Calculated properties

WC predicts that ZrRhAl<sub>5</sub> in P4/mmm, #123 has a near-Fermi-level density of states (DOS, window half-width ≈ 0.4 eV) of 0.328 states/eV per atom.